Computed values

According to DFT-PBEsol, a substitutional Bi impurity at the Ba site (Bi_Ba) in Ba2LaTaO6 (R-3) (1 of 6 replaced) has a net spin moment of the cell of 1 μB and a largest spin moment on one atom of 0.235 μB.

At the DFT (r2SCAN) level, a neutral F monovacancy (V_F) in Sr2ScO3F (P4/nmm) (28-atom simulation cell) shows a net spin moment of the cell of 1 μB and a largest spin moment on one atom of 0.034 μB.

At the DFT (r2SCAN) level, a substitutional Ge impurity at the Sb site (Ge_Sb) in Ba2LaSbO6 (C2/m) (1 of 4 replaced) shows a net spin moment of the cell of 1 μB and a largest spin moment on one atom of 0.215 μB.

According to TASK, neutral Sc on the Br site (Sc_Br) in a sheet of ScOBr (24-atom simulation cell) has a net spin moment of the cell of 2 μB and a largest spin moment on one atom of 0.955 μB.

According to DFT (r2SCAN), Pb substituting for In (site 2 of 6) in In6AlP7 (R3m) (1 in 18) (remark: doubtful) has a net spin moment of the cell of 0.250 μB and a largest spin moment on one atom of 0.038 μB.

According to DFT (r2SCAN), Hg substituting for Ag (5-fold site) in Ag2Mo2O7 (P-1) (1 in 8) (remark: doubtful) has a net spin moment of the cell of 0.992 μB.

According to DFT-PBEsol, a neutral W-on-Te antisite (site 3 of 3) in W3MoS5Te3 (Cm) (24-atom cell) (remark: doubtful) has a net spin moment of the cell of 0.428 μB and a largest spin moment on one atom of 0.270 μB.

At the r²SCAN+rVV10 level, a substitutional Cu impurity at the Pd site (Cu_Pd) in K2PdS2 (Immm) (1 of 7 replaced) shows a net spin moment of the cell of 1 μB and a largest spin moment on one atom of 0.385 μB.

According to rVV10, a substitutional Al impurity at the Sn site (Al_Sn) in tetragonal perovskite SnTiO3 (P4mm) (25% Al doping) has a net spin moment of the cell of 1 μB and a largest spin moment on one atom of 0.191 μB.

At the DFT-PBEsol level, a substitutional Si impurity at the O site (Si_O) (next to 2 Mo and 1 Ni) in wolframite-type NiMoO4 (P2/c) (1 of 32 replaced) (remark: not the ground state) shows a net spin moment of the cell of 10 μB and a largest spin moment on one atom of 1.364 μB.

At the DFT (r2SCAN) level, Ti substituting for Ni in Ba3NiO4 (R-3c) (1 in 4) shows a net spin moment of the cell of 6 μB.

According to r²SCAN+rVV10, P substituting for Si in SiCl2 (Pnma) (1 in 8) (remark: doubtful) has a net spin moment of the cell of 0.082 μB and a largest spin moment on one atom of 0.021 μB.